Computed values

Tm2ZnS4 [Pnma]; MS2; conventional cell volume (Z = 4): 639.8 Å³
Dy2O3 [No. 164]; r2SCAN; conventional cell volume (Z = 1): 67.25 Å³
In7As3Sb4 [No. 160]; r2SCAN; conventional cell volume (hexagonal axes, 42 atoms): 1356 Å³
MgLi2GeSe2S2 [No. 5]; r2SCAN; conventional cell volume (16 atoms): 361.5 Å³